compound; symmetry; functional; result
H2ZnSO5; P-1; r²SCAN; unit cell volume (18 atoms) 174.9 Å³
HfY2SiO7; Cm; r²SCAN; unit cell volume (Z = 2) 319.4 Å³
AlIr2ZrY; F222; MACE-MPA-0 (machine-learned potential); "conventional cell volume 397.8 Å³; number of atoms in the cell 20"
tetragonal strontium disilicide; -; GGA-PBE; cell volume V (Z = 4) 276.0 Å³
Mo12Sc7AuO48; P1; r²SCAN; "unit cell volume (68 atoms) 1225 Å³; volume per atom 18.02 Å³"
Zr12Sn3RuO32; R3m; r²SCAN; conventional cell volume (hexagonal axes, Z = 3) 1606 Å³
Co3Ni3Cu; P63/m; MACE-MPA-0 (machine-learned potential); "unit cell volume 155.2 Å³; number of formula units Z 2"
TaTi; P4/mmm; EAM (force field); "cell volume V 35.01 Å³; number of formula units Z 1; volume per atom 17.51 Å³"
Tb2MgCoO6; P21/c; r²SCAN+U; "unit cell volume 215.0 Å³; number of formula units Z 2"
Al3PAs2; P6_3mc; GGA-PBEsol; unit cell volume (12 atoms) 264.2 Å³
GaIn7As5Sb3; R3m; PET-MAD-S 1.6 (machine-learned potential); "unit cell volume (hexagonal axes) 1441 Å³; number of formula units Z 3"
TiO2; P3121; GFN1-xTB (tight binding); "conventional cell volume (9 atoms) 153.2 Å³; volume per atom 17.02 Å³"
PdPtFeMn; P4mm; MACE-MPA-0 (machine-learned potential); volume of the conventional unit cell (4 atoms) 58.90 Å³
LuTe (lutetium monotelluride); P-6m2; HSE; "cell volume 55.65 Å³; number of formula units Z 1"
Ca2TlInBr5Cl; P1; MACE-MPA-0 (machine-learned potential); "unit cell volume 353.5 Å³; number of atoms in the cell 10"
Ti2HfPb3O9; P4/mmm; r²SCAN; unit-cell volume (15 atoms) 193.1 Å³
β-trimagnesium diantimonide; -; r²SCANh; "unit cell volume (80 atoms) 2349 Å³; volume per atom 29.36 Å³"
PbHg2GeP4; I-4; GGA-PBEsol; "conventional cell volume (16 atoms) 387.9 Å³; volume per atom 24.24 Å³"
Zr2TiMgC; P4/mmm; r²SCAN; "cell volume 90.08 Å³; number of formula units Z 1"
Al2InN2Sb; P3m1; GGA-PBEsol; "volume of the unit cell 101.6 Å³; number of formula units Z 1"
Al3NiPt; P3m1; HSE; "volume of the unit cell 73.92 Å³; number of formula units Z 1"
Sn3Si5; R3m; PET-OMat-S (machine-learned potential); "unit cell volume (hexagonal axes) 621.8 Å³; number of formula units Z 3"
NaAgAs2Te4; C2/m; r²SCAN+rVV10; "unit cell volume 437.8 Å³; number of atoms in the cell 16"
MgCs2I3Br; Immm; r²SCAN; unit cell volume (Z = 2) 611.2 Å³
Mn9Ag2IrN3; P-3m1; GGA-PBE; cell volume (15 atoms) 188.0 Å³
MnPtPdTe6; P312; GGA-PBEsol; "conventional cell volume 216.7 Å³; number of atoms in the cell 9"
Pb8S3O2SeTe2; Pmm2; GGA-PBEsol; "volume of the conventional unit cell 431.4 Å³; number of atoms in the cell 16"
Mg2Os2P; P4/mbm; GGA-PBEsol; volume of the unit cell (Z = 2) 159.6 Å³
bayerite (alumina trihydrate); -; r²SCAN+rVV10; "volume of the unit cell 199.6 Å³; number of atoms in the cell 28; volume per atom 7.130 Å³"
Zr3C2; Immm; BEEF-vdW; "unit cell volume 157.1 Å³; number of formula units Z 2"
Sc2CrIr9; P4/mmm; PET-OMat-S (machine-learned potential); volume of the unit cell (Z = 1) 178.0 Å³
ZnGaS2Cl; P2/m; GGA-PBE; "unit-cell volume 106.3 Å³; number of atoms in the cell 5; volume per atom 21.27 Å³"